DFT results

Calculations on WHfO4 [No. 65] with r2SCAN+U yield an electron effective mass along a of 0.66 m_e, an electron m* (∥ c) of 1.1 m_e and an effective mass of electrons along the crystallographic b axis of 3.1 m_e.

With DFT-HSE06, we obtain for the N–As complex (N_O–As_Ge) in rutile GeO2 [No. 136] (remark: shallow levels aren't counted) a most negative stable charge state of 0 e.

Calculations on ordered LiCl0.5Br0.5 [No. 122] with DFT-r2SCAN yield an E_f of -1.95 eV/atom.

With r2SCAN+rVV10, we obtain for C8H20Cl4N2Pb [No. 14] a B/G ratio of 2.66, a longitudinal sound velocity vL of 3.35 km s⁻¹, a S-wave velocity VS of 1.67 km s⁻¹, an average speed of sound of 1.88 km s⁻¹, a Debye temp. of 253 K and a minimum lattice contribution to the thermal conductivity of 0.76 W m-1 K-1.

Calculations on InCuCl4 [No. 82] with DFT-HSE06 (remark: doubtful: it relaxed to a cell whose proportions differ from the given one's by over 8%) yield an atomic volume of 30.1 Å³/atom.

Calculations on SnZnTi [No. 65] with DFT-r2SCAN yield a stiffness matrix element C44 of 39.7 GPa, a stiffness matrix element C55 of 73.5 GPa and a stiffness matrix element C66 of 51.4 GPa.

Calculations on Zn6La2Ge3 [No. 189] with DFT-r2SCAN yield a mass per unit volume of 7.02 g cm⁻³, an energy above the convex hull of competing phases of -18 meV atom⁻¹, a cohesive energy of 3.08 eV/atom and a density of states at the Fermi level of 0.10 per eV per atom.

Calculations on In2SiF6 [No. 164] with DFT-r2SCAN yield a main component Vzz of the EFG tensor at In of 1.85 ×10²¹ V/m², an EFG asymmetry (In) of 0.00, an unsigned quadrupole coupling constant (QCC) of In of 34.5 MHz, a highest In NQR frequency of 5.75 MHz, a main component Vzz of the EFG tensor at Si of 0.196 ×10²¹ V/m² and an EFG asymmetry (Si) of 0.00.

With r2SCAN+SOC, we obtain for Be2SnGeP4 [I-4] an undoped thermopower at 600 K with ∇T along a of -67 uV/K, an undoped thermopower at 900 K with ∇T along a of -19 uV/K, a thermopower S (undoped, c direction, 600 K) of 624 uV/K and a thermopower S (undoped, c direction, 900 K) of 451 uV/K.

Calculations on Mn2Ba2O5 [No. 40] with r2SCAN+U yield a calculated bandgap of 2.15 eV.

Calculations on InBeCsI4 [No. 11] with r2SCAN+rVV10 yield a number of electrons in occupied 5p states per Cs atom of 6.0, a band center ε_5p − E_VBM of occupied Cs states of -8.14 eV, a number of electrons in occupied 5s states per In atom of 2.0, a band center ε_5s − E_VBM of occupied In states of -2.66 eV, a number of electrons in occupied 5p states per In atom of 0.9 and a number of electrons in occupied 5p states per I atom of 5.3.

Calculations on NbAg6F12 [No. 148] with DFT-r2SCAN yield an average Bader volume of Ag of 19.9 Å^3, an average Bader volume of Nb of 8.6 Å^3 and an average Bader volume of F of 14.4 Å^3.

Calculations on RhSi [No. 14] with HSE06+SOC yield an intrinsic S at T = 300 K (DOS scattering model) of 2 uV/K, an intrinsic S at T = 600 K (DOS scattering model) of 18 uV/K and an intrinsic S at T = 900 K (DOS scattering model) of 27 uV/K.

Calculations on Se on Cd's site in Cd4BeSe5 [I-4] with r2SCAN+rVV10 with HSE06 band edges (remark: further charges may be stable) yield a (2+/1+) thermodynamic transition level above the valence band edge of 0.15 eV, a (2+/1+) thermodynamic transition level below the conduction band edge of 1.82 eV, a (1+/0) thermodynamic transition level above the valence band edge of 0.47 eV, a (1+/0) thermodynamic transition level below the conduction band edge of 1.51 eV, a (0/2-) thermodynamic transition level above the valence band edge of 1.61 eV and a (0/2-) thermodynamic transition level below the conduction band edge of 0.37 eV.

Calculations on ScGe [No. 63] with DFT-r2SCAN yield a rigidity modulus of 64 GPa and a Young's modulus of 157 GPa.

Calculations on PuIn2CeSe4 [No. 10] with r2SCAN+rVV10 yield an atomic volume of 29.9 Å³/atom.